{"formula": "Ta₃SBr₆Cl", "sg": "No. 156", "xc": "r²SCAN+rVV10", "hole mass (in the ab plane) [m_e]": 6.7, "hole mass (along c) [m_e]": 8.6}